Calculated properties

crystal	symmetry	system	theory	remark	result
PuIn₂	Cmmm, orthorhombic	+0.75% biaxial strain in the (100) plane	PBEsol	not the ground state	near-Fermi-level density of states (DOS, window half-width ≈ 0.4 eV) 2.502 states/eV per atom; max. atomic spin moment m_s 5.210 μ_B; strain energy per atom 0.815 meV/atom; ⟨σ_∥⟩ (tension positive) 0.713 GPa
GaAl₂P₂Sb	I4̄m2, tetragonal	+2% biaxial strain in the (001) plane	r2SCAN	-	min. optical phonon freq. at Γ (imag. as negative) 80.65 cm⁻¹; lattice thermal conductivity at 300 K, averaged over x, y and z 29.50 W/m·K; 300 K lattice thermal conductivity (LTC) transverse to the c axis 34.91 W/m·K; isotopically pure lattice thermal conductivity κ_pure at 300 K, averaged over x, y and z 30.43 W/m·K
La₂ZnNiS₆	P1̄, triclinic	-	r2SCAN+rVV10	-	maximum atomic magnetic moment μ_max 1.36 μ_B; magnetic polarization J 0.00 T; energy of the lowest non-ferromagnetic order relative to the ferromagnetic state -78 meV per magnetic atom
Hf₂CoNi	P4/mmm, tetragonal	-	r2SCAN	-	optical reflectivity R at 450 nm 41 %; optical reflectivity R at 550 nm 46 %; optical reflectivity R at 633 nm 48 %; optical reflectivity R at 650 nm 48 %
MgGa2SiN4	I-42m	-	PBEsol	-	min. optical phonon freq. at Γ (imag. as negative) 204.7 cm⁻¹; mean clamped-ion dielectric constant 5.192; mean long-wavelength refractive index 2.279; double refraction (n_e − n_o) 0.021
Ca₂MnO₃	I4/mmm, tetragonal	-	r2SCAN+U	-	shear modulus of elasticity 79.3 GPa; Young's modulus 196 GPa; lateral contraction ratio ν 0.24; density 3.94 g/cm³; bulk modulus −V(∂P/∂V) 125 GPa; universal anisotropy index (5G_V/G_R + K_V/K_R − 6) 0.01
Cr2CoGe	F-43m	-	r2SCAN	-	formation enthalpy 0.00 eV/atom
K₄PdP₂S₈	P1̄, triclinic	-	r2SCAN+rVV10	-	bulk-to-shear modulus ratio 2.02; longitudinal sound velocity 3.61 km s⁻¹; transverse elastic wave velocity v_t 1.97 km s⁻¹; mean acoustic wave velocity 2.20 km s⁻¹; Debye temperature T_D 223 K; lower limit of lattice thermal conductivity 0.49 W/m·K
α-calcium fluoride	-	Y-La pair (YCa–LaCa)	HSE06	-	total magnetic moment in charge state +2 0 μ_B; total magnetic moment in charge state +1 1 μ_B
Ag(110) [Fm3̄m]/PbBi₂S₄(100) [Pnma] interface	-	-	r2SCAN+rVV10 with HSE06 band edges	this method failed a lab check: a barrier's change between two metals on one substrate	barrier height Φ_Bp 1.20 eV
ordered Hg₀.₅Zn₀.₅Te	P4̄m2, tetragonal	-	r2SCAN+rVV10	-	energy separation ΔE to the next valence band 0.00 eV
KNa₃RuO₅	C2/m, monoclinic	-	r2SCAN shifted to the HSE06 gap	-	refractive index along the b axis at 589 nm 1.96; index of refraction at 589 nm for light polarized perpendicular to the ab-plane 1.96; index of refraction along a at a wavelength of 589 nm 2.35
ordered Sr₀.₅Ca₀.₅Pt₅	Pmmm, orthorhombic	-	r2SCAN	-	elastic constant C11 378 GPa; elastic constant C12 131 GPa; elastic constant C13 128 GPa; elastic constant C22 257 GPa; elastic constant C23 120 GPa; elastic constant C33 258 GPa
Ba2Mn0.5Zn0.5ReO6	Fm-3m	random alloy	r2SCAN+U	-	formation enthalpy -2.54 eV/atom
Y₈Si₁₁	Imm2, orthorhombic	-	r2SCAN	-	plasma frequency 2.7 eV; rms Fermi velocity 0.38 ×10⁶ m/s; DOS at E_F summed over both spin channels 0.38 per eV per atom; λ 0.35; transport electron-phonon coupling constant 0.37; λ_tr-weighted median phonon energy 19 meV
ZnBeTe₂	Pmn2₁, orthorhombic	-	r2SCAN+rVV10	-	elastic constant C44 42.2 GPa; elastic constant C55 41.6 GPa; elastic constant C66 22.1 GPa